Calculated properties

We ran r²SCAN on the 119Sn Mössbauer spectrum of Sn3As2P (I4/mmm) and found that its ⟨δ⟩ relative to CaSnO3 or SnO2 is 2.51 mm/s.
We ran r²SCAN+rVV10 with HSE06 band edges on a film of LaOCl(001) on ZnSb2O6(100) and found that its VBM of LaOCl relative to ZnSb2O6 is 1.03 eV and its CBM of LaOCl relative to ZnSb2O6 is 3.82 eV.
We ran r²SCAN on CuCmOTe (P4/nmm) and found that its mean Cu Bader volume is 14.4 Å³, its average QTAIM atomic volume of Cm is 18.6 Å³, its mean O Bader volume is 12.5 Å³ and its mean Te Bader volume is 31.9 Å³.
We ran r²SCAN+rVV10 on a-C58H42 (1.477 g/cm3) (remark: a learned potential made the glass; this method failed its lab check; its conductivities tend to be low) and found that its thermal conductivity at 100 K from Allen-Feldman theory is 0.281 W m-1 K-1, its thermal conductivity at 150 K from Allen-Feldman theory is 0.403 W m-1 K-1, its thermal conductivity at 200 K from Allen-Feldman theory is 0.507 W m-1 K-1, its thermal conductivity at 250 K from Allen-Feldman theory is 0.595 W m-1 K-1, its thermal conductivity at 400 K from Allen-Feldman theory is 0.779 W m-1 K-1 and its thermal conductivity at 500 K from Allen-Feldman theory is 0.856 W m-1 K-1.